Task: estimate the PBE0 result for AlGaLa2O6 in R-3, no. 148.
Answer: volume of the conventional unit cell (hexagonal axes) 338.7 Å³ and number of formula units Z 3

Task: estimate the r2SCAN meta-GGA result for As2Mn3SiTi3 in P-62m, no. 189.
Answer: volume of the conventional unit cell 132.2 Å³ and number of atoms in the cell 9

Task: estimate the r2SCAN meta-GGA result for BaCd2Rb2S3Se in Cm, no. 8.
Answer: volume of the conventional unit cell 579.7 Å³, number of atoms in the cell 18 and volume per atom 32.21 Å³

Task: estimate the rVV10 result for Mo4S7Se in Cm, no. 8.
Answer: volume of the conventional unit cell (24 atoms) 453.3 Å³